Computed values

TlLaSe2 (P-3m1) / HSE06 hybrid DFT / energy above competing phases: 49 meV/atom